{"formula": "W₂Rh₃Pt₃", "sg": "Pm", "xc": "DFT (r2SCAN)", "average net Bader charge per W atom [e]": 1.27, "average net Bader charge per Rh atom [e]": -0.23, "average net Bader charge per Pt atom [e]": -0.62}
{"formula": "Bi₂Sn₂S₅", "sg": "P3̄m1", "xc": "r2SCAN shifted to the HSE06 gap + spin-orbit coupling", "calculated E_onset − E_g [eV]": 0.19, "energy at which direct absorption first reaches 10 per micrometre [eV]": 1.06, "linear absorption coefficient (direct transitions, 589 nm) [per μm]": 33, "ideal solar cell efficiency for a 0.5 μm thick absorber with direct absorption only [%]": 6.2}
{"formula": "Na2U(PO4)2", "sg": "P-3", "xc": "r2SCAN+U", "elastic stiffness constant C11 [GPa]": 72.4, "elastic stiffness constant C12 [GPa]": 25.3, "elastic stiffness constant C13 [GPa]": 44.2, "elastic stiffness constant C33 [GPa]": 114, "elastic stiffness constant C44 [GPa]": 19.3, "elastic stiffness constant C14 [GPa]": 8.6}
{"formula": "ScPd₃(100) [Pm3̄m] on InGaN₂(100) [Pmc2₁] [wurtzite (11-20)]", "xc": "r2SCAN+rVV10", "shortest nearest-neighbour distance across the interface [Å]": 2.03, "potential step due to the interface dipole [eV]": -0.218}
{"formula": "ErPO4", "sg": "I41/amd", "case": "Mg on Er's site", "xc": "r2SCAN with HSE06 band edges", "remark": "further charges may be stable", "ZPL position for electron capture by a center of charge 0 [eV]": 6.77, "lattice reorganization energy λ (e⁻ capture, initial q = 0) [eV]": 1.33, "average phonon energy for electron capture in charge state 0 [meV]": 77, "lower limit of the Huang-Rhys parameter for electron capture at q = 0": 17.3, "classical NMP barrier (e⁻ capture, initial charge state 0) [eV]": 5.53, "emission peak energy for radiative electron capture in charge state 0 [eV]": 5.43}
{"formula": "BaCrSeO₆", "sg": "C2", "xc": "DFT (r2SCAN)", "Cr quadrupolar coupling constant C_Q (absolute value) [MHz]": 25.1, "highest zero-field quadrupole resonance frequency of the Cr nuclei [MHz]": 12.6, "EFG V_zz (Se) [×10²¹ V/m²]": 6.60, "(V_xx − V_yy)/V_zz at the Se site": 0.09}
{"formula": "Mg₂Mn₃O₈", "sg": "Pmn2₁", "xc": "r2SCAN+U", "elastic stiffness constant C11 [GPa]": 336, "elastic stiffness constant C12 [GPa]": 113, "elastic stiffness constant C13 [GPa]": 90.0, "elastic stiffness constant C22 [GPa]": 320, "elastic stiffness constant C23 [GPa]": 95.1, "elastic stiffness constant C33 [GPa]": 205}
{"formula": "K₂PtTeSe", "sg": "Imm2", "xc": "r2SCAN+rVV10", "EFG V_zz (K) [×10²¹ V/m²]": 1.05, "(V_xx − V_yy)/V_zz at the K site": 0.83, "K quadrupolar coupling constant C_Q (absolute value) [MHz]": 1.53, "highest zero-field quadrupole resonance frequency of the K nuclei [MHz]": 0.849, "EFG V_zz (Te) [×10²¹ V/m²]": -35.0, "(V_xx − V_yy)/V_zz at the Te site": 0.36}
{"formula": "KLiBeF₄", "sg": "P6₃", "xc": "r2SCAN shifted to the HSE06 gap", "energy at which direct absorption first reaches 1 per micrometre [eV]": 9.65, "calculated E_onset − E_g [eV]": 0.43, "energy at which direct absorption first reaches 10 per micrometre [eV]": 10.25, "linear absorption coefficient (direct transitions, 589 nm) [per μm]": 0.00, "ideal solar cell efficiency for a 0.5 μm thick absorber with direct absorption only [%]": 0.0}
{"formula": "Bi₇Ta₃O₁₈", "sg": "P1", "case": "native bismuth interstitial (Biᵢ)", "xc": "hybrid DFT (HSE06)", "(3+/1+) thermodynamic transition level above the valence band edge [eV]": 2.49, "(3+/1+) thermodynamic transition level below the conduction band edge [eV]": 1.17}
{"formula": "Li₂Ni₃O₆", "sg": "P1̄", "xc": "r2SCAN+U", "Bader volume averaged over Li sites [Å3]": 3.0, "Bader volume averaged over Ni sites [Å3]": 7.1, "Bader volume averaged over O sites [Å3]": 12.1}
{"formula": "Fe₇InCN", "sg": "P4/nmm", "xc": "DFT (r2SCAN)", "remark": "doubtful: it includes the strain energy of another functional's geometry", "ΔH_f [eV/atom]": 0.13}
{"formula": "Ba₃ZrNb₄O₁₅", "sg": "P4bm", "xc": "DFT (r2SCAN)", "formation energy relative to the convex hull [meV/atom]": 30, "cohesive energy [eV/atom]": 6.69, "density [g/cc]": 5.67}
{"formula": "Na₂DyBiSe₄", "sg": "P2/m", "xc": "r2SCAN+rVV10", "ΔH_f [eV/atom]": -1.42}
{"formula": "Nb₄VS₈", "sg": "P6₃/mmc", "xc": "DFT (r2SCAN)", "volume scaling exponent of the magnetic moment": 1.08, "K [GPa]": 84.5}
{"formula": "PbSi7", "sg": "R3", "xc": "DFT-LDA", "DOS near E_F (about ±0.2 eV) [states/eV per atom]": 0.168}
{"formula": "potassium yttrium pentafluoride", "sg": "Pnma", "xc": "DFT (r2SCAN)", "EFG V_zz (K) [×10²¹ V/m²]": 1.34, "(V_xx − V_yy)/V_zz at the K site": 0.93, "K quadrupolar coupling constant C_Q (absolute value) [MHz]": 1.96, "highest zero-field quadrupole resonance frequency of the K nuclei [MHz]": 1.11, "EFG V_zz (Y) [×10²¹ V/m²]": -5.60, "(V_xx − V_yy)/V_zz at the Y site": 0.34}
{"formula": "YIn₂GaN₄", "sg": "P3m1", "xc": "PET-MAD-S 1.6 (machine-learned potential)", "minimum optical phonon frequency ω_min at the Γ point (imaginary modes negative) [cm^-1]": 59.43, "κ_l,avg (300 K) [W/m·K]": 29.05, "κ_L (⊥ c, 300 K) [W/m·K]": 34.91, "lattice thermal conductivity in the c direction at room temperature [W/m·K]": 17.32, "directionally averaged lattice thermal conductivity at room temperature without isotope scattering [W/m·K]": 29.34}
{"formula": "ordered Cs₀.₇₅K₀.₂₅Se", "sg": "Immm", "xc": "r2SCAN+rVV10", "cell volume per atom [A^3/atom]": 41.6}
{"formula": "CrNi14Si", "sg": "Pmmm", "xc": "DFT (r2SCAN)", "remark": "the magnetic order is undecided", "net spin moment [μB/atom]": 0.71}
{"formula": "zinc-blende GaSb", "sg": "F-43m", "case": "Ga on Sb's site next to Te on Sb's site", "xc": "hybrid DFT (HSE06)", "remark": "Ga_Sb(0) may not be converged", "complex binding energy for E_F at the VBM (positive means attraction) [eV]": 0.15, "complex binding energy for neutral defects (positive means attraction) [eV]": 0.90}
{"formula": "Ni7PtSi8", "sg": "P-1", "case": "at 600 K", "xc": "DFT (r2SCAN)", "remark": "metallic, and in good metals electrons carry most of the heat; the lattice part leaves out scattering by electrons, so may be too high", "a-axis lattice thermal conductivity of a single 100 nm grain [W/m·K]": 2.0, "lattice thermal conductivity κ_L of an individual 100 nm crystallite along the b axis [W/m·K]": 2.1, "κ_L along c in a single 100 nm grain [W/m·K]": 1.9}
{"formula": "BaGa₄Al₃", "sg": "P4/mmm", "xc": "DFT (r2SCAN)", "Ga quadrupolar coupling constant C_Q (absolute value) [MHz]": 20.3, "highest zero-field quadrupole resonance frequency of the Ga nuclei [MHz]": 10.1}
{"formula": "MgO(100) [Fm3̄m] on TiCoSb(110) [F4̄3m], lattice match 2", "xc": "r2SCAN+rVV10", "work of interfacial separation [J/m2]": 0.796, "shortest nearest-neighbour distance across the interface [Å]": 2.09, "potential step due to the interface dipole [eV]": -1.77}